r²SCAN+rVV10 shifted to the HSE06 gap gives alpha-TcCl<sub>3</sub> a refractive index along the c axis at 589 nm of 2.69.
r²SCAN+rVV10 shifted to the HSE06 gap gives TlPbErCl<sub>6</sub> in P-31c a refractive index at 589 nm (E ⊥ c) of 1.93 and a refractive index along the c axis at 589 nm of 1.88.
r²SCAN shifted to the HSE06 gap predicts that SrLaCuGaO<sub>5</sub> in Cm has a RI at 589 nm (along b) of 1.91, a refractive index along the c axis at 589 nm of 2.15 and an index of refraction for 589 nm light polarized perpendicular to the bc-plane of 2.19.
r²SCAN+U shifted to the HSE06 gap predicts that EuFeP<sub>2</sub>O<sub>7</sub> in P-1 has a refractive index at 589 nm for light polarized at 31° to b of 1.83, a n(589 nm) at 29° from the a axis of 1.87 and a RI at 589 nm (26° from the c axis) of 2.23.